According to DFT-r2SCAN, amorphous Zr80B20 (remark: a learned potential made the glass; not converged) has a thermopower at 300 K of 0.4 μV/K.
At the DFT-r2SCAN level, a-Zr65W14Cu12Si9 (at.%) (remark: a learned potential made the glass; not converged) shows a thermopower at 300 K of 1.4 μV/K.
At the DFT-r2SCAN level, melt-quenched amorphous W50B40Ti10 (remark: a learned potential made the glass; not converged) shows a thermopower at 300 K of -1.2 μV/K.